Calculations on Pnma Co2Si(100) on F-43m AlP(110) with r²SCAN+rVV10 yield a shortest interatomic distance across the interface of 2.11 Å and a potential step due to the interface dipole of -0.870 eV. Calculations on P6/mmm YSi2(10-11) on R-3 SbI3(10-11) with r²SCAN+rVV10 yield a shortest interatomic distance across the interface of 2.77 Å and a potential step due to the interface dipole of -0.74 eV. Calculations on a VIr3 (111)/hexagonal BN (0001) stack with r²SCAN+rVV10 yield a shortest interatomic distance across the interface of 3.46 Å and a potential step due to the interface dipole of 0.94 eV. With r²SCAN+rVV10, we obtain for an YIr2 (110)/GeS (001) stack a shortest interatomic distance across the interface of 2.27 Å and a potential step due to the interface dipole of 0.19 eV.